Computed values

Task: estimate the r²SCAN+rVV10 result for HfZr2Bi3 (space group Cmcm, no. 63).
Answer: CIELAB lightness L* 76, colour parameter a* -1, CIELAB b* (+ yellow, − blue) 4 and chroma C* 4

Q: What does HSE06 give for a Li-for-Ca substitution (Li_Ca) in dicalcium germanide (space group Pnma, no. 62) (on the 4c site with fractional coordinates (0.15, 0.25, 0.58))?
A: The (0/−1) CTL above the VBM is 0.00 eV and the (0/−1) CTL below the CBM is 0.74 eV.

Task: estimate the r2SCAN result for Sm3SbO7 (space group Cmcm, no. 63).
Answer: O rms displacement from equilibrium along a, ⟨u_a²⟩^(1/2), at 298 K 0.094 angstrom, rms displacement of O along the b axis at 298 K 0.083 angstrom and rms displacement of O along c at 298 K 0.075 angstrom

Q: What does PET-OMat-S (machine-learned potential) give for PdGaSn (space group R3m, no. 160) (remark: without LO-TO splitting)?
A: The highest phonon wavenumber at q = 0 (without LO–TO splitting) is 165 cm^-1.

Q: What does r²SCAN + SOC give for VPd14Sn (space group P4/mmm)?
A: The magnetocrystalline anisotropy constant is -0.060 MJ/m³ and the magnetocrystalline energy is -0.090 meV per magnetic atom.

Task: estimate the r2SCAN result for Mg2MnFe3 (space group P63/mmc, no. 194) (remark: the magnetic order is undecided).
Answer: net magnetic moment μ 0.52 Bohr magnetons per atom

Task: estimate the r2SCAN result for ScRu on CdTe(001).
Answer: interface energy -0.45 J m⁻²

Task: estimate the r2SCAN result for AgCuO2 (space group R-3m, no. 166).
Answer: ρ 7.22 g/cm³, formation energy ΔEcp relative to the most competing phases -48 meV per atom and cohesion energy 3.62 eV/atom

Q: What does r²SCAN+rVV10 give for the Sr2In2O5(100)/AlAs(110) interface?
A: The minimum atom–atom distance between film and substrate is 1.67 angstrom.

Q: What does HSE06 + SOC give for electrons in BiSbTe3 (space group R3m)?
A: The 900 K Seebeck coefficient when doped to 1e+18 carriers per cubic centimeter is 13 uV/K, the 900 K Seebeck coefficient when doped to 1e+19 carriers per cubic centimeter is -14 uV/K and the 900 K Seebeck coefficient when doped to 1e+20 carriers per cubic centimeter is -106 uV/K.

Q: What does r²SCAN+rVV10 give for RbLiZrSe3 (space group P21/m, no. 11)?
A: The E(VB) − E(VB−1) is 0.00 eV.

Task: estimate the HSE06 result for a (100)-oriented Sr2Ti6O13 surface (space group C2/m, no. 12) (O-terminated, with Sr beneath, from the bulk band edges).
Answer: conduction band minimum below the vacuum level 3.19 eV

Task: estimate the PBEsol+DMFT result for NbFe6Ge4Si2 (space group P6/mmm, no. 191).
Answer: maximum long-time d-shell magnetic moment in the paramagnetic phase 0.913 μB, largest unscreened (instantaneous) d-shell local moment 1.885 μB and quasiparticle mass renormalisation 2.217

Task: estimate the r2SCAN result for Ti2TaAl3 (space group Cmmm).
Answer: C44 132 GPa, C55 130 GPa and C66 112 GPa

Task: estimate the r²SCAN+rVV10 result for Sr3TaAs3O (space group Pnma) (at 300 K).
Answer: median mean free path (MFP) of heat-conducting phonons 34 nm, median vg (heat carriers) 1.9 km s⁻¹ and median τ of heat-carrying phonons 15 ps

Task: estimate the r²SCAN + SOC result for electrons in Sr4Zr3O10 (space group I4/mmm).
Answer: 300 K Seebeck coefficient when doped to 1e+18 carriers per cubic centimeter -478 uV/K, 300 K Seebeck coefficient when doped to 1e+19 carriers per cubic centimeter -282 uV/K, 300 K Seebeck coefficient when doped to 1e+20 carriers per cubic centimeter -111 uV/K and 300 K Seebeck coefficient when doped to 1e+21 carriers per cubic centimeter -32 uV/K

Q: What does HSEsol give for Li3BO3 (space group P21/c)?
A: The lattice parameter a is 3.213 angstrom, the lattice parameter b is 9.087 angstrom, the cell parameter along the c axis is 8.220 angstrom and the lattice angle β is 100.93 deg.

Q: What does LAK give for Ta2Se3 (space group P21/m) (-1.5% biaxial strain in the (001) plane)?
A: The computed E_gap is 0.00 eV.

Task: estimate the r²SCAN+D3(BJ)-ATM result for potassium hexafluoroiodate (space group R-3, no. 148).
Answer: lowest q = 0 optical phonon frequency ν_opt (minus sign if imaginary) -98.91 cm^-1, relative permittivity εr (electronic contribution, averaged over directions) 2.421, long-wavelength refractive index n∞ averaged over polarisation directions 1.556 and optical birefringence (extraordinary minus ordinary) 0.033

Q: What does HSE06 give for a Be-for-Al substitution (Be_Al) in low cordierite Mg2Al4Si5O18 (8k position, fractional coordinates 0.25, 0.25, 0.25) (remark: further charges may be stable)?
A: The (0/−1) CTL above the VBM is 1.10 eV and the (0/−1) CTL below the CBM is 5.62 eV.

Q: What does r²SCAN+rVV10 give for C14H17F2NO4 (space group P-1, no. 2)?
A: The N 2p electron count per atom (filled states) is 3.3, the occupied N 2p band center relative to the valence band maximum is -5.97 eV, the F 2p electron count per atom (filled states) is 5.3 and the occupied F 2p band center relative to the valence band maximum is -5.68 eV.

Task: estimate the r2SCAN result for thallium(III) fluoride (space group Pnma, no. 62).
Answer: rms atomic displacement of thallium per Cartesian direction at 0 K 0.032 angstrom and rms atomic displacement of fluorine per Cartesian direction at 0 K 0.064 angstrom

Q: What does TM give for a S-for-P substitution (S_P) (site 3 of 4) in Ga2Al3P4Sb (space group Imm2, no. 44) (1 out of 12) (remark: doubtful: it includes the strain energy of another functional's geometry)?
A: The ΔE_sub is 0.26 eV.

Task: estimate the r2SCAN result for MgSn2O5 (space group Cmcm, no. 63).
Answer: O rms displacement from equilibrium along a, ⟨u_a²⟩^(1/2), at 298 K 0.099 angstrom, rms displacement of O along the b axis at 298 K 0.075 angstrom and rms displacement of O along c at 298 K 0.076 angstrom

Q: What does r2SCAN give for Ba2Sr3Ag4 (space group P21/c, no. 14)?
A: The electric field gradient (EFG) Vzz at barium nuclei is 3.41 ×10²¹ V/m², the quadrupole asymmetry parameter for barium is 0.83, the abs(CQ) for Ba is 19.5 MHz and the max. NQR freq. (Ba) is 10.8 MHz.

Q: What does HSE06 give for CrNiP2 (space group Pmc21, no. 26)?
A: The computed E_gap is 0.00 eV.

Q: What does r2SCAN give for KNa2PuO5 (space group Immm)?
A: The electron effective mass me* along the a direction is 2.1 mₑ and the b-axis electron effective mass is 6.6 mₑ.

Q: What does r2SCAN give for MgHfZr6 (space group P4/mmm, no. 123)?
A: The E_form is 0.05 eV/atom.

Task: estimate the r2SCAN result for MnCu2Al3 (space group P4/mmm).
Answer: saturation magnetization 0.43 T and spin polarization at the Fermi level -23 %

Task: estimate the r2SCAN result for Zr3Si2 (space group P4/mbm, no. 127).
Answer: ρ 5.85 g/cm³, cohesion energy 6.21 eV/atom and density of states at the Fermi energy 0.762 per eV per atom
In experiments on Zr3Si2 (P4/mbm), the density is 5.86 g/cm³ (D5_a tetragonal).

Q: What does r2SCAN give for Nb6Mo3Mn (space group P21/m, no. 11)?
A: The Fermi-level DOS projected onto Nb 4d orbitals (per eV per Nb atom) is 0.66, the Fermi-level DOS projected onto Mo 4d orbitals (per eV per Mo atom) is 0.59 and the Fermi-level DOS projected onto Mn 3d orbitals (per eV per Mn atom) is 0.84.

Q: What does r2SCAN give for the (20-21) surface of UPd2Al3 (space group P6/mmm)?
A: The workfunction is 3.88 eV.